Simulation summary

Calculations on the (110) face of CuRhS2O8 (C2/m) (top layer O, then S and 3 O) with r²SCAN yield a direction-averaged surface stress (tensile positive) of 1.5 N/m.
With r²SCAN, we obtain for the (110) face of α-Al (top layer Al, then Al) a direction-averaged surface stress (tensile positive) of 0.7 N/m.
Calculations on the (10-10) face of SnGaSr (P63/mmc) (top layer 0.5 Sr (out of 2 Sr), then Ga (out of GaSn), Sn (out of GaSn), 1.5 Sr (out of 2 Sr) and GaSn) with r²SCAN yield a direction-averaged surface stress (tensile positive) of 0.9 N/m.
With r²SCAN, we obtain for the (0001) surface of Sc10Ge6C (P-31m) (ending in half a plane of Sc over 3 Ge) a direction-averaged surface stress (tensile positive) of 0.3 N/m.
Calculations on the (001) surface of YHf2Sn (Cmcm) (ending in YHf2Sn over YHf2Sn) with r²SCAN yield a direction-averaged surface stress (tensile positive) of 1.7 N/m.
With r²SCAN+rVV10, we obtain for the (100) face of AlSr2GeP (P21/m) (top layer SrP, then Sr) a direction-averaged surface stress (tensile positive) of 0.9 N/m.
Calculations on the (100) face of PdHoAs (Pnma) (top layer Ho, then Pd) with r²SCAN yield a direction-averaged surface stress (tensile positive) of -0.5 N/m.
Calculations on the (01-12) face of Y2Cs3Br9 (R-3c) (top layer Br, then Cs) with r²SCAN+rVV10 yield a direction-averaged surface stress (tensile positive) of 0.2 N/m.
With r²SCAN, we obtain for the (0001) surface of UCuGa (P63/mmc) (ending in half a plane of U over CuGa) a direction-averaged surface stress (tensile positive) of 2.0 N/m.
Calculations on the (001) face of AuGeP (C2) (top layer Ge, then Au) with r²SCAN yield a direction-averaged surface stress (tensile positive) of 0.3 N/m.
With r²SCAN+rVV10, we obtain for the (100) face of C24H20BNa (I-42m) (top layer 2 H, then 2 H, 2 C, 2 H, 2 C, 2 C and 2 C) a direction-averaged surface stress (tensile positive) of 0.0 N/m.
Calculations on the (0001) face of Tl2Ni3S2 (R-3m) (top layer a half layer of Tl, then S) with r²SCAN yield a direction-averaged surface stress (tensile positive) of 1.4 N/m.
Calculations on the (100) face of Sn2ZnO5 (Cmcm) (top layer Sn2ZnO5, then Sn2ZnO5) with r²SCAN yield a direction-averaged surface stress (tensile positive) of 1.7 N/m.
Calculations on the (100) surface of Cu4FeGe2S7 (C2) (ending in CuS over CuS and GeS) with r²SCAN yield a direction-averaged surface stress (tensile positive) of -0.3 N/m.
Calculations on the (001) face of La5Si3N9 (Cmce) (top layer a half layer of La2N4, then Si) with r²SCAN yield a direction-averaged surface stress (tensile positive) of 1.1 N/m.
Calculations on the (100) face of NbCaO4 (P-1) (top layer O, then O and Ca) with r²SCAN yield a direction-averaged surface stress (tensile positive) of 0.9 N/m.